DFT results

Q: What does r2SCAN+U give for Ni₃Si₄O₁₂ [P1̄]?
A: The net magnetic moment is 0.00 μB/formula unit.

Task: estimate the DFT-HSE06 result for Cu2In2SeS3 [C2].
Answer: net moment per formula unit 0.00 μB

Task: estimate the DFT-r2SCAN result for Ca₂Cu₃AlGe₄ [P4̄m2].
Answer: magnetic moment per formula unit 0.00 μB

Task: estimate the r2SCAN+rVV10 result for LiTl3Pa2Se6 [C2/m].
Answer: net magnetic moment 0.00 μB/formula unit

Q: What does r2SCAN+rVV10 give for Ce(NH3)6(BH4)3 [P21212]?
A: The total magnetic moment is 1.00 μB per formula unit.

Q: What does DFT (LDA) give for U2PdC2 [I4/mmm]?
A: The total spin moment per formula unit is 2.25 μB.

Q: What does DFT-r2SCAN give for MgMnN2 [I-42d]?
A: The total spin moment is 0.00 μB per formula unit.

Task: estimate the r2SCAN+rVV10 result for Hf2Cu2In [P42/mnm] (remark: the magnetic order is undecided).
Answer: total spin moment per formula unit 0.39 μB

Q: What does r2SCAN+rVV10 give for Na3Cu3SeS2 [Pmmn]?
A: The total spin moment per formula unit is 0.00 μB.

Q: What does DFT-r2SCAN give for TiBe₄Zn [Cmmm]?
A: The total spin moment is 0.00 μB per formula unit.

Task: estimate the r2SCAN+rVV10 result for Ac₂RuTl [P4/mmm].
Answer: total spin moment 0.00 μB per formula unit

Q: What does r2SCAN+rVV10 give for K2Ti2O5 [C2/m]?
A: The magnetic moment is 0.00 μB/formula unit.

Task: estimate the r2SCAN+rVV10 result for SrCaSeS [R3m].
Answer: magnetic moment 0.00 μB per formula unit

Q: What does DFT-r2SCAN give for CsGdHgSe₃ [Cmcm]?
A: The net moment is 7.00 μB/formula unit.

Q: What does HISS give for CoCu₃ [I4/mmm] (remark: another spin order may be lower)?
A: The total spin moment is 1.9 μB per formula unit.

Q: What does WC give for FeCrSiGe [P2₁] (remark: another spin order may be lower)?
A: The magnetic moment is 1.21 μB per formula unit.

Task: estimate the DFT-PBEsol result for VMnB [Fmmm].
Answer: magnetic moment per formula unit 0.40 μB

Task: estimate the DFT-r2SCAN result for Hf₂ZrCo₃ [P4/mmm] (remark: doubtful).
Answer: total magnetic moment 2.95 μB/formula unit

Task: estimate the r2SCAN+rVV10 result for LiSb₂ [Fm3̄m].
Answer: magnetic moment 0.00 μB/formula unit

Q: What does r2SCAN+rVV10 give for Hg₂CdF₆ [I4/mmm]?
A: The total magnetic moment is 0.00 μB/formula unit.

Task: estimate the DFT-r2SCAN result for Sr₂LaSi [Cmcm] (remark: the magnetic order is undecided).
Answer: magnetic moment per formula unit 0.6 μB

Task: estimate the DFT-HSE06 result for MnCu₁₄Al [P4/mmm] (remark: another spin order may be lower).
Answer: total magnetic moment per formula unit 4.66 μB

Task: estimate the DFT-r2SCAN result for CsY₄BiTe₄ [R3m].
Answer: total magnetic moment 0.00 μB/formula unit

Q: What does DFT-r2SCAN give for cerium mononitride [P6₃mc] (remark: the magnetic order is undecided)?
A: The magnetic moment is 1.0 μB per formula unit.

Task: estimate the DFT-r2SCAN result for CaCu4Au3O12 [Im-3].
Answer: net moment 0.69 μB/formula unit

Task: estimate the DFT-PBEsol result for Rb₃KBa₄Ti₄Nb₄O₂₄ [R3m].
Answer: net magnetic moment 0.00 μB/formula unit

Task: estimate the r2SCAN+U result for Ba₂CoPtO₆ [P3̄m1].
Answer: net magnetic moment per formula unit 0.00 μB

Q: What does DFT-r2SCAN give for BeThO₃ [R3̄c]?
A: The magnetic moment per formula unit is 0.00 μB.

Task: estimate the BLYP result for β-pyrochlore KOs₂O₆.
Answer: net magnetic moment per formula unit 0.00 μB

Task: estimate the DFT-r2SCAN result for RbCuNpS₃ [Cmcm].
Answer: total magnetic moment 3.0 μB per formula unit

Q: What does DFT-PBEsol give for Ba₂Ag₂CoO₂Se₂ [I4/mmm] (remark: other calculations of this phase find no net moment)?
A: The magnetic moment is 2.41 μB per formula unit.

Task: estimate the r2SCAN+rVV10 result for BaGe5 [Imma].
Answer: total spin moment per formula unit 0.00 μB